First-principles data

According to r²SCAN, YbMn2Ge2 (I4/mmm) has a compression modulus of 71 GPa.

At the r²SCAN level, La2Mg3Rh2 (C2/m) shows a compression modulus of 62 GPa.

At the HSE level, SrZn3Si (I4mm) shows a compression modulus of 60 GPa.

At the r²SCAN level, Sr4TiTa3O12 (Cmmm) shows a compression modulus of 193 GPa.

According to r²SCAN, YAs3O9 (Cc) has a compression modulus of 30 GPa.

According to r²SCAN, TiVN2 (R-3m) has a compression modulus of 270 GPa.

At the r²SCAN level, Ba3Sr4O7 (R-3m) shows a compression modulus of 85 GPa.

According to r²SCAN, Sc2Pd3Sn2 (R3m) has a compression modulus of 117 GPa.